Q: What does r2SCAN give for YSc2Pd2 (space group P4/mbm)?
A: The ε2 at 0.5 eV excluding the intraband (Drude) term is 89, the ε2 at 0.75 eV excluding the intraband (Drude) term is 50, the ε2 at 1 eV excluding the intraband (Drude) term is 35, the ε2 at 1.25 eV excluding the intraband (Drude) term is 29, the ε2 at 1.5 eV excluding the intraband (Drude) term is 24 and the ε2 at 2 eV excluding the intraband (Drude) term is 13.

Task: estimate the r2SCAN result for YMg3Al8 (space group P3m1).
Answer: unscreened Drude plasma frequency ħω_p 4.41 eV, unscreened plasma energy (minimum over polarisation directions) 3.57 eV, lowest plasmon energy ħω_pl 14.40 eV, −ε′/ε″ (633 nm) 0.74, opaque-surface solar absorptance α_sol 23 % and fraction of daylight transmitted by a 10-nm-thick film 13 %

Task: estimate the r2SCAN+rVV10 result for a 2D slab of HfSnS4 (space group C2/c) (2L).
Answer: calculated electronic band gap 1.39 eV

Task: estimate the r2SCAN result for Ce3Pt3In2Sn (space group Amm2).
Answer: average Ce Bader charge 1.50 e, average Pt Bader charge -1.59 e, average In Bader charge 0.14 e and average Sn Bader charge -0.01 e

Q: What does r2SCAN give for RaZrSi3O9 (space group P-6c2)?
A: The EFG Vzz (Si) is 2.73 ×10²¹ V/m² and the EFG asymmetry parameter η at the Si site is 0.52.

Q: What does r2SCAN+U give for Fe3BO6 (space group Pnma)?
A: The incompressibility is 197 GPa.

Task: estimate the r2SCAN result for K2CaIBr3 (space group Cm).
Answer: lowest zone-center optical phonon frequency (negative if imaginary) 41.45 1/cm, mean electronic dielectric constant ε∞ 2.887 and directionally averaged long-wavelength refractive index 1.699

Q: What does PBEsol give for a 2D slab of GeBiSbTe4 (under an in-plane biaxial strain of +3.6%) (remark: doubtful: the gap is so narrow that the bands may be crossed or inverted)?
A: The calculated electronic band gap is 0.04 eV.